Task: estimate the r²SCAN+U result for MoNbFeO$_6$ [P4$_2$nm].
Answer: largest sphere-integrated spin magnetic moment 3.41 μB and total energy of the lowest non-AM ordering minus that of the lowest AM ordering -12 meV per magnetic atom

Q: What does r2SCAN give for AgCaF$_6$ [P-1]?
A: The largest sphere-integrated spin magnetic moment is 0.35 μB.